Q: What does r²SCAN give for Ir2Pt3 in R-3m?
A: The V/N is 14.9 Å³ per atom.